DFT (r2SCAN) gives Ta₂W₄GaB₇ (tantalum tungsten gallium boride) (C2, no. 5) a unit cell volume (28 atoms) of 296.4 Å³.
DFT (r2SCAN) predicts that pentanickel tetraphosphide (R3m, no. 160) has a conventional cell volume (hexagonal axes, 54 atoms) of 644.2 Å³.
r2SCAN+D4 gives F4 N4 Y5 Zr1 (R-3m, no. 166) a volume of the conventional unit cell (hexagonal axes) of 575.8 Å³ and a number of atoms in the cell of 42.
DFT (r2SCAN) predicts that Mn1 O6 Rb1 W1 Y1 (P2₁, no. 4) has a unit cell volume of 282.0 Å³ and a number of formula units Z of 2.